Computed values

| crystal | symmetry | method | remark | result |
|---|---|---|---|---|
| ScAgGe | P-62m | HSE06 + spin-orbit coupling | - | Seebeck coefficient S (undoped, DOS scattering, 300 K) -11 μV/K; Seebeck coefficient S (undoped, DOS scattering, 600 K) 20 μV/K; Seebeck coefficient S (undoped, DOS scattering, 900 K) 38 μV/K |
| Ga$_2$BaTe$_4$ | Cccm, orthorhombic | r2SCAN + spin-orbit coupling | The undoped crystal's own electrons and holes change the coefficient by 10 μV/K or more up to 10¹⁸ per cm³ at 600 K and up to 10¹⁹ at 900 K, and the second set's often at heavier doping and lower temperature too. Those values, of which some even have their sign reversed, hang on the gap, and on giving electrons and holes the same relaxation time. r2SCAN usually makes a gap too narrow. HSE06 gives these bands a gap of 0.95 eV | Seebeck coefficient S (undoped, DOS scattering, 300 K) -1013 μV/K; Seebeck coefficient S (undoped, DOS scattering, 600 K) -532 μV/K; Seebeck coefficient S (undoped, DOS scattering, 900 K) -368 μV/K |
| Ga4As3N | P-43m | HSE06 + spin-orbit coupling | - | Seebeck coefficient S (undoped, DOS scattering, 300 K) -91 μV/K; Seebeck coefficient S (undoped, DOS scattering, 600 K) -90 μV/K; Seebeck coefficient S (undoped, DOS scattering, 900 K) -89 μV/K |
| ordered In$_{0.25}$Ga$_{0.75}$N | P$\bar{4}$3m, cubic | r2SCAN + spin-orbit coupling | - | Seebeck coefficient S (undoped, DOS scattering, 900 K) -701 μV/K |
| Ag$_2$PdS | Cmcm, orthorhombic | r2SCAN + spin-orbit coupling | The undoped crystal's own electrons and holes change the coefficient by 10 μV/K or more up to 10²¹ per cm³ at 300 K, up to 10²¹ at 600 K and up to 10²¹ at 900 K, and the second set's often at heavier doping and lower temperature too. Those values, of which some even have their sign reversed, hang on the overlap, and on giving electrons and holes the same relaxation time. r2SCAN can close a real gap. HSE06 gives these bands no gap | Seebeck coefficient S (undoped, DOS scattering, 300 K) 6 μV/K; Seebeck coefficient S (undoped, DOS scattering, 600 K) 9 μV/K; Seebeck coefficient S (undoped, DOS scattering, 900 K) 7 μV/K |
| ZnAs | Pbca | r2SCAN + spin-orbit coupling | The undoped crystal's own electrons and holes change the coefficient by 10 μV/K or more up to 10¹⁸ per cm³ at 600 K and up to 10¹⁹ at 900 K, and the second set's often at heavier doping and lower temperature too. Those values hang on the gap, and on giving electrons and holes the same relaxation time. r2SCAN usually makes a gap too narrow. HSE06 gives these bands a gap of 0.90 eV | Seebeck coefficient S (undoped, DOS scattering, 300 K) 42 μV/K; Seebeck coefficient S (undoped, DOS scattering, 600 K) 43 μV/K; Seebeck coefficient S (undoped, DOS scattering, 900 K) 43 μV/K |
| ordered GeTe$_{0.5}$Se$_{0.5}$ | R3m, rhombohedral | r2SCAN + spin-orbit coupling | The undoped crystal's own electrons and holes change the coefficient by 10 μV/K or more up to 10¹⁸ per cm³ at 300 K, up to 10¹⁹ at 600 K and up to 10²⁰ at 900 K, and the second set's often at heavier doping and lower temperature too. Those values, of which some even have their sign reversed, hang on the gap, and on giving electrons and holes the same relaxation time. r2SCAN usually makes a gap too narrow. HSE06 gives these bands a gap of 0.30 eV | Seebeck coefficient S (undoped, DOS scattering, 300 K) -42 μV/K; Seebeck coefficient S (undoped, DOS scattering, 600 K) 2 μV/K; Seebeck coefficient S (undoped, DOS scattering, 900 K) -1 μV/K |
| NbS$_8$P$_2$ | Cmce, orthorhombic | r2SCAN + spin-orbit coupling | The undoped crystal's own electrons and holes change the coefficient by 10 μV/K or more up to 10¹⁸ per cm³ at 900 K, and the second set's often at heavier doping and lower temperature too. Those values hang on the gap, and on giving electrons and holes the same relaxation time. r2SCAN usually makes a gap too narrow. HSE06 gives these bands a gap of 2.25 eV; The holes are so heavy that they may hop rather than move in bands, which the calculation assumes | Seebeck coefficient S (undoped, DOS scattering, 900 K) -881 μV/K |
| BaMgSnSb2 | Cmc21 | HSE06 + spin-orbit coupling | - | Seebeck coefficient S (undoped, DOS scattering, 300 K) -11 μV/K; Seebeck coefficient S (undoped, DOS scattering, 600 K) -23 μV/K; Seebeck coefficient S (undoped, DOS scattering, 900 K) -31 μV/K |
| BiI3 | P-31m | HSE06 + spin-orbit coupling | - | Seebeck coefficient S (undoped, DOS scattering, 900 K) -841 μV/K |
| VCu$_3$O$_4$ | I$\bar{4}$2m, tetragonal | r2SCAN + spin-orbit coupling | The undoped crystal's own electrons and holes change the coefficient by 10 μV/K or more up to 10²⁰ per cm³ at 600 K and up to 10²⁰ at 900 K, and the second set's often at heavier doping and lower temperature too. Those values, of which some even have their sign reversed, hang on the gap, and on giving electrons and holes the same relaxation time. r2SCAN usually makes a gap too narrow. HSE06 gives these bands a gap of 1.79 eV | Seebeck coefficient S (undoped, DOS scattering, 300 K) -700 μV/K; Seebeck coefficient S (undoped, DOS scattering, 600 K) -349 μV/K; Seebeck coefficient S (undoped, DOS scattering, 900 K) -230 μV/K |
| AgNa$_2$Sb | Cmcm, orthorhombic | r2SCAN + spin-orbit coupling | The undoped crystal's own electrons and holes change the coefficient by 10 μV/K or more up to 10¹⁸ per cm³ at 900 K, and the second set's often at heavier doping and lower temperature too. Those values hang on the gap, and on giving electrons and holes the same relaxation time. r2SCAN usually makes a gap too narrow. HSE06 gives these bands a gap of 0.99 eV | Seebeck coefficient S (undoped, DOS scattering, 600 K) -339 μV/K; Seebeck coefficient S (undoped, DOS scattering, 900 K) -340 μV/K |
| KAuTe | P63/mmc | r2SCAN + spin-orbit coupling | The undoped crystal's own electrons and holes change the coefficient by 10 μV/K or more up to 10²⁰ per cm³ at 300 K, up to 10²⁰ at 600 K and up to 10²⁰ at 900 K, and the second set's often at heavier doping and lower temperature too. Those values, of which some even have their sign reversed, hang on the overlap, and on giving electrons and holes the same relaxation time. r2SCAN can close a real gap | Seebeck coefficient S (undoped, DOS scattering, 300 K) -83 μV/K; Seebeck coefficient S (undoped, DOS scattering, 600 K) -68 μV/K; Seebeck coefficient S (undoped, DOS scattering, 900 K) -67 μV/K |
| AlLiB$_{14}$ | Imma, orthorhombic | HSE06 + spin-orbit coupling | - | Seebeck coefficient S (undoped, DOS scattering, 900 K) -855 μV/K |
| SnPb$_7$Te$_8$ | Fm$\bar{3}$m, cubic | r2SCAN + spin-orbit coupling | The undoped crystal's own electrons and holes change the coefficient by 10 μV/K or more up to 10¹⁹ per cm³ at 300 K, up to 10¹⁹ at 600 K and up to 10²⁰ at 900 K, and the second set's often at heavier doping and lower temperature too. Those values, of which some even have their sign reversed, hang on the overlap, and on giving electrons and holes the same relaxation time. r2SCAN can close a real gap. HSE06 gives these bands no gap | Seebeck coefficient S (undoped, DOS scattering, 600 K) -35 μV/K; Seebeck coefficient S (undoped, DOS scattering, 900 K) -41 μV/K |
| HfInAgS$_4$ | Imma, orthorhombic | r2SCAN + spin-orbit coupling | The undoped crystal's own electrons and holes change the coefficient by 10 μV/K or more up to 10¹⁸ per cm³ at 900 K, and the second set's often at heavier doping and lower temperature too. Those values hang on the gap, and on giving electrons and holes the same relaxation time. r2SCAN usually makes a gap too narrow. HSE06 gives these bands a gap of 1.55 eV | Seebeck coefficient S (undoped, DOS scattering, 600 K) -792 μV/K; Seebeck coefficient S (undoped, DOS scattering, 900 K) -537 μV/K |